[DFT (r2SCAN)] CrSnIrO6 in P42nm: average local spin moment of chromium inside atom-centered spheres = 2.23 μB